First-principles data

According to SevenNet-0 (machine-learned potential), RuCo2Cu (Imm2) has a unit-cell volume of 96.72 Å³ and a number of atoms in the cell of 8.

At the r2SCAN meta-GGA level, Al4Rh2LaSr (Amm2) shows a unit-cell volume (Z = 2) of 338.7 Å³.

At the DFT (PBEsol) level, Al2Ga2InP5 (Cm) shows a unit-cell volume of 424.2 Å³, a number of atoms in the cell of 20 and a volume per atom of 21.21 Å³.

At the DFT (PBEsol) level, RuNbWV (F-43m) shows a unit-cell volume of 236.5 Å³, a number of formula units Z of 4 and a volume per atom of 14.78 Å³.